Ba2SnSbS5 [Cmc21] was studied in r2SCAN+rVV10, where its convex hull distance ΔE_hull equals 58 meV/atom, its E_coh equals 4.24 eV/atom, its D(EF) equals 0.20 per eV per atom, its unrenormalized Sommerfeld coefficient γ0 equals 4.23 mJ/(mol K²), its theoretical density equals 4.58 g/cm³ and its formation energy per atom including spin-orbit coupling equals -1.340 eV/atom.
Within PBEsol+DMFT, IrCrTe [Cmcm] (at 6 GPa) is found to have a coefficient of the T-linear term in the electronic heat capacity of 3.471 mJ/(mol K²).